Computed values

Ti2Si (P4/nmm)
functional: PET-OMat-S (machine-learned potential)
volume of the unit cell: 94.57 Å³
number of atoms in the cell: 6

intermetallic Ba4PtCu (P2/m)
functional: r²SCAN+rVV10
volume of the unit cell (Z = 1): 268.7 Å³

B2CPt2Y (I4/mmm)
functional: MACE-MPA-0 (machine-learned potential)
volume of the unit cell (Z = 2): 156.9 Å³

L12 LaPd3 (Pm-3m)
functional: SCAN
volume of the unit cell (4 atoms): 73.32 Å³

Ba3MgO (barium magnesium oxide) (Pm-3m)
functional: OFR2
volume of the unit cell: 168.4 Å³
number of formula units Z: 1

zircon-type DyO4V
functional: r2SCAN
volume of the unit cell: 318.5 Å³
number of atoms in the cell: 24

intermetallic CaYZnAl (F-43m)
functional: r2SCAN
volume of the unit cell: 384.0 Å³
number of formula units Z: 4
volume per atom: 24.00 Å³

intermetallic Nb4Co3Ni3Cu2 (Pm)
functional: PET-MAD-S 1.6 (machine-learned potential)
volume of the unit cell (12 atoms): 153.8 Å³

HfMoN2 (P-6m2)
functional: PET-OMAD-S (machine-learned potential)
volume of the unit cell (Z = 1): 42.65 Å³

CaN2 (calcium nitride) (Cmcm)
functional: r2SCAN
volume of the unit cell (12 atoms): 172.0 Å³

Sr4O3F2 (C2/m)
functional: r2SCAN
volume of the unit cell (Z = 2): 342.4 Å³

SrAcAlS4 (P21/m)
functional: r²SCAN+rVV10
volume of the unit cell (Z = 2): 352.0 Å³